| crystal | symmetry | case | functional | instantaneous local magnetic moment along one axis from DMFT on the frontier bands [Bohr magnetons] |
|---|---|---|---|---|
| Ti2VO6 | P42/mnm, #136 | bands: r2scan, kelvin: 600 | r2SCAN+DMFT on the frontier bands at 600 K | 1 |